Computed values

Calculations on holes in Mg2Ga2S5 (space group P-3m1) with r2SCAN+SOC yield a Seebeck coefficient S at T = 900 K and doping concentration 1e+18 cm⁻³ of 746 uV/K, a Seebeck coefficient S at T = 900 K and doping concentration 1e+19 cm⁻³ of 548 uV/K, a Seebeck coefficient S at T = 900 K and doping concentration 1e+20 cm⁻³ of 350 uV/K and a Seebeck coefficient S at T = 900 K and doping concentration 1e+21 cm⁻³ of 155 uV/K.